Computed values

EuZn$_{2}$P$_{2}$ (europium zinc phosphide) (No. 164) by DFT (r2SCAN) → logarithmic derivative of the magnetic moment with respect to volume 0.00, bulk modulus 71.8 GPa
junction between In$_{0.1875}$Ga$_{0.8125}$As$_{0.25}$Sb$_{0.75}$ and In$_{0.5}$Al$_{0.5}$As$_{0.9375}$Sb$_{0.0625}$, pseudomorphic on GaSb(001) by HSE06 + spin-orbit coupling → conduction-band offset (In$_{0.5}$Al$_{0.5}$As$_{0.9375}$Sb$_{0.0625}$ minus In$_{0.1875}$Ga$_{0.8125}$As$_{0.25}$Sb$_{0.75}$) 0.0283 eV, valence-band offset (In$_{0.1875}$Ga$_{0.8125}$As$_{0.25}$Sb$_{0.75}$ minus In$_{0.5}$Al$_{0.5}$As$_{0.9375}$Sb$_{0.0625}$) 0.543 eV, calculated energy gap of In$_{0.1875}$Ga$_{0.8125}$As$_{0.25}$Sb$_{0.75}$ 0.313 eV, calculated energy gap of In$_{0.5}$Al$_{0.5}$As$_{0.9375}$Sb$_{0.0625}$ 0.884 eV
Cu$_{2}$Cd Laves phase (No. 194) by DFT (r2SCAN) → EFG tensor eigenvalue V$_{zz}$ for Cd -3.77 ×10²¹ V/m², quadrupole asymmetry parameter for cadmium 0.00
Rb$_{2}$PaPo$_{3}$ (No. 12) by r2SCAN+rVV10 shifted to the HSE06 gap → refractive index n for 589 nm light polarised normal to (001) 2.37, RI at 589 nm (along b) 2.52, refractive index for 589 nm light polarised parallel to the a-axis 2.53
BaW$_{2}$O$_{6}$ (barium tungsten oxide) (No. 12), Cs dopant on a Ba site, 1 in 4 by DFT-PBEsol → DOS near E$_{F}$ (about ±0.4 eV) 0.272 states/eV per atom
BaCa$_{5}$Te$_{6}$ (barium calcium telluride) (No. 12), F dopant on a Te site, site 4i at 0.26 0 0.74, in the growth that favours it most by r2SCAN+rVV10 with HSE06 band edges (remark: further charges may be stable) → formation energy at the VBM for charge state +1 -0.70 eV
AgAu$_{5}$Ge (silver gold germanide) (No. 123) by DFT (r2SCAN) → imaginary dielectric function ε$_{2}$ (interband only) at 0.5 eV 45, imaginary dielectric function ε$_{2}$ (interband only) at 0.75 eV 27, imaginary dielectric function ε$_{2}$ (interband only) at 1 eV 22, imaginary dielectric function ε$_{2}$ (interband only) at 1.25 eV 19, imaginary dielectric function ε$_{2}$ (interband only) at 1.5 eV 18, imaginary dielectric function ε$_{2}$ (interband only) at 2 eV 11
SiH/indium monoselenide bilayer by r2SCAN+rVV10 with HSE06 band edges → conduction-band offset (SiH minus InSe) 1.44 eV